trigonal KAlS2O8 (No. 147)
functional: r2SCAN
volume of the unit cell (Z = 1): 154.2 Å³

Ca2AgCuAs2 (P-6m2)
functional: MACE-MPA-0 (machine-learned potential)
unit cell volume (6 atoms): 130.0 Å³
volume per atom: 21.66 Å³

monoclinic (NO)F·4HF (No. 9)
functional: r2SCAN+rVV10
unit cell volume (44 atoms): 470.4 Å³
volume per atom: 10.69 Å³

tetragonal Mg2BaSb2 (No. 139)
functional: HSE06
conventional cell volume (Z = 2): 307.0 Å³
volume per atom: 30.70 Å³

tetragonal Al3CuLa (No. 107)
functional: r2SCAN
cell volume V: 195.9 Å³
number of formula units Z: 2
volume per atom: 19.59 Å³

rhombohedral VCu3S3Se (No. 160)
functional: AM05+U
cell volume V (hexagonal axes): 479.7 Å³
number of atoms in the cell: 24

Zr6P3Se4S2 (C2/m)
functional: rev-vdW-DF2
unit cell volume: 650.8 Å³
number of formula units Z: 2
volume per atom: 21.69 Å³

β-MnS (F-43m)
functional: B3LYP
volume of the unit cell: 182.2 Å³
number of formula units Z: 4
volume per atom: 22.77 Å³

orthorhombic Au3Lu (No. 59)
functional: r2SCAN+rVV10
unit cell volume: 149.5 Å³
number of atoms in the cell: 8
volume per atom: 18.69 Å³

tetragonal CdBe4Te5 (No. 119)
functional: GFN1-xTB (tight binding)
cell volume V: 472.9 Å³
number of formula units Z: 2
volume per atom: 23.65 Å³

cubic SiSn (No. 221)
functional: PET-MAD-S 1.6 (machine-learned potential)
volume of the unit cell: 41.61 Å³
number of formula units Z: 1

cubic Zn2Mo3N (No. 213)
functional: PBEsol
volume of the conventional unit cell (24 atoms): 305.1 Å³
volume per atom: 12.71 Å³

monoclinic Ta2HfC3 (No. 11)
functional: PBEsol
volume of the unit cell: 135.9 Å³
number of formula units Z: 2

SnAg3Au3In5 (P3m1)
functional: PBEsol
conventional cell volume: 265.6 Å³
number of formula units Z: 1
volume per atom: 22.13 Å³

CsPdO6Br (P312)
functional: SevenNet-0+D3(BJ) (machine-learned potential)
unit-cell volume (9 atoms): 156.0 Å³

cubic NiCo3 (No. 223)
functional: r2SCAN
unit cell volume (Z = 2): 86.72 Å³
volume per atom: 10.84 Å³

ScInN2 (C2/m)
functional: PET-OMat-S (machine-learned potential)
volume of the conventional unit cell: 294.7 Å³
number of formula units Z: 6
volume per atom: 12.28 Å³

orthorhombic WMg3N4 (No. 63)
functional: PBEsol
unit cell volume: 428.2 Å³
number of formula units Z: 4

Al5InN6 (C2/m)
functional: SevenNet-l3i5 (machine-learned potential)
volume of the conventional unit cell: 221.9 Å³
number of formula units Z: 2
volume per atom: 9.246 Å³

trigonal Zn5CdO6 (No. 156)
functional: r2SCAN
cell volume: 149.6 Å³
number of atoms in the cell: 12

tetragonal AgRb2TeH (No. 123)
functional: BLYP
unit cell volume (Z = 1): 166.8 Å³

Cu2Ga2Te3Se (C2)
functional: r2SCAN
volume of the conventional unit cell: 413.9 Å³
number of formula units Z: 2

tetragonal Fe7MnN2 (No. 139)
functional: MS-B86bl
unit-cell volume: 220.9 Å³
number of atoms in the cell: 20

InCu2Sb (P21/m)
functional: r2SCAN
cell volume V (Z = 2): 146.9 Å³

rhombohedral CrAg3Sc3Se8 (No. 166)
functional: r2SCAN
unit-cell volume (hexagonal axes, Z = 3): 1017 Å³

LiHoS2 (R-3m)
functional: r2SCAN+rVV10
unit-cell volume (hexagonal axes, 12 atoms): 237.5 Å³

cubic ordered Sn0.5Si0.5S2 (No. 216)
functional: revPBE
unit cell volume: 1314 Å³
number of atoms in the cell: 24
volume per atom: 54.76 Å³

tetragonal AlCu2Mo (No. 123)
functional: PET-OMAD-S (machine-learned potential)
remark: doubtful: it relaxed to a cell whose proportions differ from the given one's by over 8%
unit-cell volume (4 atoms): 52.14 Å³

monoclinic ZrVS3Se (No. 8)
functional: optPBE-vdW
cell volume (12 atoms): 260.4 Å³
volume per atom: 21.70 Å³

La2Y2Ge2O (I4/mmm)
functional: r2SCAN
unit cell volume (14 atoms): 342.0 Å³

rhombohedral HfYN2 (No. 166)
functional: r2SCAN
volume of the conventional unit cell (hexagonal axes, Z = 6): 310.1 Å³

hexagonal TaSiC2 (No. 186)
functional: PBEsol
unit-cell volume: 97.38 Å³
number of atoms in the cell: 8